DFT results

Formula	Symmetry	System	Functional	Largest ratio of power factor to scattering time at 300 K [×10¹⁰ W/(m K² s)]	Largest ratio of power factor to scattering time at 600 K [×10¹⁰ W/(m K² s)]	Largest ratio of power factor to scattering time at 900 K [×10¹⁰ W/(m K² s)]
As2Se3	No. 12	electron carriers	HSE06 + spin-orbit coupling	9.1	22	44